According to r2SCAN meta-GGA, Ga4InSb5 (space group Imm2) has a unit cell volume of 600.6 Å³ and a number of formula units Z of 2. According to r²SCAN+U+rVV10, Ca3Cu8O11 (space group Pmmn) has a cell volume (44 atoms) of 494.1 Å³ and a volume per atom of 11.23 Å³. According to GGA-PBE, SrSn2Se4 (space group Fdd2) has a unit cell volume (Z = 32) of 7004 Å³ and a volume per atom of 31.27 Å³. At the GGA-PBEsol level, BaZnGe2O6 (space group R-3) shows a unit cell volume (hexagonal axes, 30 atoms) of 422.5 Å³ and a volume per atom of 14.08 Å³. According to r2SCAN meta-GGA, Ca2Au4ZnGe3 (space group P-4m2) has a volume of the conventional unit cell of 202.3 Å³, a number of formula units Z of 1 and a volume per atom of 20.23 Å³. At the MACE-MPA-0+D3(BJ) (machine-learned potential) level, YScGe2O7 (space group C2) shows a cell volume of 292.0 Å³ and a number of formula units Z of 2. At the PET-MAD-S 1.6 (machine-learned potential) level, SbGaAlP3 (space group Imm2) shows a unit cell volume (12 atoms) of 280.9 Å³ and a volume per atom of 23.41 Å³. According to DFT-LDA, TlAs2 (space group P6/mmm) has a cell volume V (3 atoms) of 64.86 Å³. At the GGA-PBEsol level, ZnPbAl (space group P4mm) shows a unit cell volume of 66.20 Å³ and a number of atoms in the cell of 3. According to r2SCAN meta-GGA, NaAg2SbO4 (space group P2/c) has a cell volume of 213.9 Å³ and a number of atoms in the cell of 16. At the HSE12s level, Ni3Pt (space group P63/mmc) (remark: doubtful: the cell isn't fully relaxed) shows a conventional cell volume (Z = 2) of 105.4 Å³. According to PET-OMat-S (machine-learned potential), V6Al2C (space group Immm) (remark: doubtful) has a unit cell volume (Z = 2) of 235.6 Å³. According to r2SCAN meta-GGA, NiPbBi2 (space group Pnma) has a volume of the conventional unit cell of 432.8 Å³, a number of formula units Z of 4 and a volume per atom of 27.05 Å³. According to PET-OMat (a learned potential that was trained on PBE), at its own relaxed structure and not DFT's, B2 TiNi (space group Pm-3m) has a unit cell volume (Z = 1) of 27.12 Å³ and a volume per atom of 13.56 Å³. At the GGA-PBEsol level, SnCd2ZnO4 (space group P3m1) shows a unit-cell volume of 125.4 Å³ and a number of formula units Z of 1. At the GGA-PBEsol level, GaCl3 (space group C2/m) shows a cell volume of 507.0 Å³ and a number of formula units Z of 4. At the GGA-PBEsol level, Y4Zn3Al (space group R-3m) shows a unit cell volume (hexagonal axes) of 530.6 Å³, a number of atoms in the cell of 24 and a volume per atom of 22.11 Å³. According to r²SCAN+rVV10, Ca3MgO (space group Pm-3m) has a unit cell volume of 120.9 Å³ and a number of formula units Z of 1. At the r²SCAN+rVV10 level, Cu3InTe4 (space group I-42m) shows a volume of the conventional unit cell of 432.3 Å³ and a number of formula units Z of 2. According to r²SCAN+SOC, In2SnGeGa2Te6 (space group Amm2) has a unit cell volume (24 atoms) of 692.8 Å³. At the r²SCAN+U level, BaCuCr2O8 (space group P-1) shows a unit cell volume of 160.2 Å³ and a number of formula units Z of 1. At the HSE06 hybrid DFT level, Mg2SnGe2O8 (space group C2/m) shows a unit cell volume of 283.0 Å³, a number of formula units Z of 2 and a volume per atom of 10.88 Å³. According to HSE12s, RbCuO (space group Cmcm) has a conventional cell volume of 289.0 Å³ and a number of atoms in the cell of 12. At the MACE-MPA-0 (machine-learned potential) level, Pd3CuIn2 (space group P4/mmm) shows a unit cell volume (6 atoms) of 98.85 Å³ and a volume per atom of 16.48 Å³. At the GGA-PBEsol level, RbNa2F3 (space group Immm) shows a unit cell volume (Z = 2) of 193.2 Å³ and a volume per atom of 16.10 Å³. At the r2SCAN meta-GGA level, CsScF4 (space group P4/mmm) shows a conventional cell volume of 112.1 Å³ and a number of atoms in the cell of 6. According to EAM (force field), Fe6Pt5Ni (space group Immm) has a unit cell volume of 299.7 Å³ and a number of atoms in the cell of 24. At the GGA-PBEsol level, Cu4Hg2SnGeO8 (space group Amm2) shows a unit cell volume of 421.2 Å³, a number of atoms in the cell of 32 and a volume per atom of 13.16 Å³. At the r2SCAN meta-GGA level, Ni5Pt6Al (space group C2/m) shows a cell volume V (24 atoms) of 318.7 Å³. At the MACE-MPA-0+D3(BJ) (machine-learned potential) level, ZrSn4S10 (space group P-3m1) shows a conventional cell volume (Z = 1) of 330.7 Å³. According to r2SCAN meta-GGA, MgSc4Ti11N17 (space group P1) has a cell volume V of 334.3 Å³, a number of formula units Z of 1 and a volume per atom of 10.13 Å³. At the r²SCAN+U level, BaVCl3 (space group P21/m) shows a volume of the conventional unit cell of 259.5 Å³ and a number of atoms in the cell of 10.